DFT results

Q: What does DFT-PBE give for tetragonal NaInTe₂ [I4/mcm, #140]?
A: The conventional cell volume (Z = 4) is 525.5 Å³ and the volume per atom is 32.85 Å³.

Q: What does DFT-r2SCAN give for monoclinic La₂Hf₂O₇ [C2/m, #12]?
A: The conventional cell volume (22 atoms) is 394.8 Å³.

Task: estimate the r2SCAN+rVV10 result for cubic In₂₇BiP₂₆ [F4̄3m, #216].
Answer: conventional cell volume 5586 Å³, number of atoms in the cell 216 and volume per atom 25.86 Å³

Task: estimate the PET-OMat-S (machine-learned potential) result for SrAg2Ge2 [I4/mmm].
Answer: conventional cell volume 221.2 Å³ and number of atoms in the cell 10

Q: What does PET-OMAD-S (machine-learned potential) give for hexagonal ReRu₃ [P6₃/mmc, #194]?
A: The conventional cell volume (Z = 2) is 108.7 Å³.

Task: estimate the DFT-PBEsol result for NiAg2Mn2O6 [R-3] (remark: not the ground state).
Answer: conventional cell volume (hexagonal axes, 33 atoms) 366.0 Å³

Q: What does r2SCAN+SOC give for Mo4Ag [I4/m]?
A: The conventional cell volume is 159.7 Å³, the number of formula units Z is 2 and the volume per atom is 15.97 Å³.

Q: What does DFT-r2SCAN give for orthorhombic NaCuZrS₃ [Cmcm, #63]?
A: The conventional cell volume is 469.7 Å³, the number of atoms in the cell is 24 and the volume per atom is 19.57 Å³.